1. In3CrZr3S8 in P2_1/m: DFT (r2SCAN) density of states at the Fermi energy 0.45 per eV per atom
2. Sr2Pd3Au4 in Fmmm: DFT (r2SCAN) density of states at the Fermi energy 0.30 per eV per atom
3. WMo2Mn5B2 in P4/mbm: DFT (r2SCAN) density of states at the Fermi energy 0.64 per eV per atom
4. MgPt5Au2 in I4/mmm: DFT (r2SCAN) density of states at the Fermi energy 0.89 per eV per atom
5. ZrRhPtIn in F-43m: DFT (r2SCAN) density of states at the Fermi energy 0.56 per eV per atom
6. CaEuRh2Sn4 in Amm2: DFT (r2SCAN) density of states at the Fermi energy 0.47 per eV per atom
7. NbMoPd4 in Pmmm: DFT (r2SCAN) density of states at the Fermi energy 0.63 per eV per atom
8. Ba2BiCu2S5 in C2/m: DFT (r2SCAN) density of states at the Fermi energy 0.45 per eV per atom